[r2SCAN+rVV10] Rb3Ce3HfS8 in R-3m: unit-cell volume (hexagonal axes, 45 atoms) = 1354 Å³
[PBE] orthorhombic Rb2Mn3Se4 in Ibam, no. 72: unit-cell volume = 991.8 Å³, number of atoms in the cell = 36
[LDA] orthorhombic PtAg6CuAl8 in Pmmm, no. 47: unit-cell volume (Z = 1) = 242.7 Å³
[PBE] Rb2K2Se3S3 in Cm: unit-cell volume = 645.6 Å³, number of formula units Z = 2